DFT results

At the GGA-PBE level, B3 BeTe shows a cell volume V (8 atoms) of 181.9 Å³ and a volume per atom of 22.74 Å³. At the r²SCAN level, V4AgAuS8 [Cm, no. 8] shows a volume of the conventional unit cell (Z = 2) of 535.4 Å³. At the MACE-MPA-0 (machine-learned potential) level, CdHgSTe [R3m, no. 160] shows a unit cell volume (hexagonal axes) of 382.6 Å³, a number of formula units Z of 3 and a volume per atom of 31.88 Å³. According to PET-MAD-S 1.6 (machine-learned potential), La2CuAu3Sn4 [P-4m2] has a unit cell volume (10 atoms) of 235.4 Å³. According to r²SCAN, GaAlAsN [R3m, no. 160] has a unit cell volume (hexagonal axes, Z = 6) of 391.7 Å³. According to r2SCAN+rVV10, Ag5AlS4 [P21, no. 4] has a unit-cell volume of 393.8 Å³ and a number of formula units Z of 2. At the PET-MAD-S 1.6 (machine-learned potential) level, PbSnSSe [R3m] shows a unit cell volume (hexagonal axes) of 325.3 Å³ and a number of atoms in the cell of 12. According to r²SCAN, CdZnTe2 [Pna21] has a unit cell volume (16 atoms) of 508.0 Å³. According to HSEsol, β-HgS [F-43m] has a cell volume of 200.0 Å³ and a number of formula units Z of 4. At the r²SCAN level, BaPbTi2O6 [Amm2, no. 38] shows a cell volume V of 255.3 Å³ and a number of formula units Z of 2. At the DFT-LDA level, Pb2TaSnO6 [P4/mmm] shows a cell volume V (Z = 1) of 132.7 Å³ and a volume per atom of 13.27 Å³. According to GGA-PBE, L12 MnPt3 has a unit-cell volume (Z = 1) of 60.51 Å³. According to HISS, Ta2Si [P-3m1, no. 164] has a volume of the conventional unit cell (3 atoms) of 52.11 Å³. At the PBE+U level, BaCr2O5 [C2/m, no. 12] shows a unit cell volume (Z = 6) of 613.4 Å³. According to GGA-PBE, BiPS4 [Ibca] has a unit cell volume of 2441 Å³, a number of formula units Z of 16 and a volume per atom of 25.43 Å³. According to PET-OMat-S (machine-learned potential), Co2NiAg [I4/mmm, no. 139] has a conventional cell volume (8 atoms) of 100.5 Å³ and a volume per atom of 12.57 Å³. At the r2SCAN-L level, Zr7Ni4As8 [Pm, no. 6] shows a unit-cell volume (Z = 1) of 348.3 Å³. At the vdW-DF-cx level, β-Mg2Si shows a unit cell volume of 256.1 Å³, a number of atoms in the cell of 12 and a volume per atom of 21.34 Å³. According to r²SCAN, ScHf2In3 [P4/mmm, no. 123] has a unit cell volume (6 atoms) of 129.5 Å³. According to PET-OMAD-S (machine-learned potential), Ba3Pb2Ge7 [C2/m, no. 12] has a cell volume V of 634.7 Å³ and a number of formula units Z of 2. At the GGA-PBEsol level, Si2CO6 [C222, no. 21] shows a volume of the unit cell of 209.7 Å³ and a number of formula units Z of 2. At the GGA-PBEsol level, La2Ti2O5S [P4/mmm] shows a unit cell volume of 134.4 Å³ and a number of formula units Z of 1. At the r²SCAN level, Mg2AlTaO6 [R3, no. 146] shows a unit cell volume (hexagonal axes, 30 atoms) of 306.0 Å³ and a volume per atom of 10.20 Å³. At the r2SCAN+rVV10 level, Sr3Cr2O8 [R-3m] shows a cell volume (hexagonal axes, 39 atoms) of 532.0 Å³ and a volume per atom of 13.64 Å³. According to HSE, ZrAgGa [I4mm, no. 107] has a volume of the unit cell (Z = 2) of 109.6 Å³. According to PET-OMat-S (machine-learned potential), CdZnSe2 [R3m] has a cell volume V (hexagonal axes) of 320.4 Å³ and a number of atoms in the cell of 12. According to r2SCAN+rVV10, CoRhZrTe6 [P3m1, no. 156] has a unit cell volume (9 atoms) of 230.0 Å³ and a volume per atom of 25.55 Å³. At the HSE level, Rb3AuCl2 [Immm, no. 71] shows a unit cell volume of 475.3 Å³ and a number of atoms in the cell of 12. According to r2SCAN+rVV10, AgSn3Te4 [Pm-3m, no. 221] has a volume of the conventional unit cell (Z = 1) of 236.2 Å³. According to GGA-PBEsol, FeCo2InGa3 [C2/m, no. 12] (remark: doubtful) has a volume of the conventional unit cell (Z = 2) of 193.1 Å³. According to PET-OMat-S (machine-learned potential), MnPtPdNi [Pmmm, no. 47] has a unit-cell volume (4 atoms) of 55.51 Å³ and a volume per atom of 13.88 Å³. At the MACE-MPA-0 (machine-learned potential) level, Sr2Sn2AsP [Pm] shows a unit cell volume of 172.6 Å³ and a number of formula units Z of 1.